Compound  Space group  Functional  Cell volume V (24 atoms) [Å³]  Volume per atom [Å³]
cubic TiTaRe₄  F-43m  SevenNet-0 (machine-learned potential)  396.8  16.53